* B4N2AsP (space group Pm): r²SCAN volume of the conventional unit cell (Z = 1) 72.70 Å³
* Lu5In3 (space group P63/mcm): rVV10 unit cell volume (16 atoms) 435.8 Å³, volume per atom 27.24 Å³
* N (space group P63/mmc): HSE06+D3 (remark: doubtful: two programs disagree under rev-vdW-DF2) unit-cell volume (4 atoms) 86.58 Å³, volume per atom 21.64 Å³
* SrAgAuSnSe4 (space group C2): PET-OMat-S (machine-learned potential) unit cell volume 462.8 Å³, number of atoms in the cell 16
* Rb3Li2I5 (space group Immm): HSE06 cell volume (20 atoms) 784.5 Å³, volume per atom 39.23 Å³
* Y2Ir4Ga3Al (space group P-4m2): r²SCAN unit-cell volume 179.0 Å³, number of atoms in the cell 10, volume per atom 17.90 Å³
* ThB12 (space group Fm-3m): AM05 unit cell volume (52 atoms) 431.4 Å³
* Cd3S2Te (space group I-4m2): r²SCAN unit cell volume 340.7 Å³, number of formula units Z 2
* GaSeH (space group P1): PBEsol+D3 cell volume V (6 atoms) 118.2 Å³
* KFeAlF6 (space group C2/c): r2SCAN+U unit cell volume 534.6 Å³, number of atoms in the cell 36
* Na2NiPd2 (space group C2/m): r²SCAN (remark: doubtful) volume of the conventional unit cell (Z = 2) 194.6 Å³
* Ti2Ni2AlP (space group R3m): PET-OMat-S+D3(BJ) (machine-learned potential) unit cell volume (hexagonal axes) 254.3 Å³, number of atoms in the cell 18, volume per atom 14.13 Å³